Within HSE06, MnGaO3 (P63/mmc) (remark: doubtful: the run may have ended in a false, metastable or unconverged electronic or spin state; without LO-TO splitting) is found to have a highest optical phonon frequency at Γ of 1415 cm⁻¹. Fr₂PoBr₂Cl₄ (I4/mmm, No. 139) was studied in r²SCAN+rVV10, where its calculated band gap equals 3.1 eV. MgCeNaBr₆ (P3̄1c, No. 163) was studied in r²SCAN+U, where its net magnetic moment μ equals 0.1 μB/atom. Within r²SCAN, Mg₃BN₃ (magnesium boron nitride) (P6₃/mmc, No. 194) is found to have a low-frequency dielectric constant of 9. Within r²SCAN + spin-orbit coupling, electrons as charge carriers in Bi₄Pd₄Zr₃ (I4̄2m, No. 121) (remark: The undoped crystal's own electrons and holes change the coefficient by 10 μV/K or more up to 10¹⁸ per cm³ at 600 K and up to 10¹⁹ at 900 K, and the second set's often at heavier doping and lower temperature too. Those values hang on the gap, and on giving electrons and holes the same relaxation time. HSE06 gives these bands a gap of 0.54 eV) is found to have a S (300 K, doping 1e+18 cm⁻³) of -368 uV/K, a S (300 K, doping 1e+19 cm⁻³) of -180 uV/K, a S (300 K, doping 1e+20 cm⁻³) of -80 uV/K and a S (300 K, doping 1e+21 cm⁻³) of -58 uV/K. delafossite copper gallium oxide (R3̄m, No. 166) was studied in r²SCAN, where its hole effective mass in the Fröhlich model equals 2.7 m₀ and its m_e* (Fröhlich model) equals 0.50 m₀. Bi₂Sn₂Ba (R3̄m, No. 166) was studied in r²SCAN+rVV10, where its cell volume per atom equals 36 Å³ per atom. Sr2Ca2SbBiO (I4mm) (+1% uniaxial strain along [001]) was studied in PBEsol, where its calculated band gap equals 0.7 eV.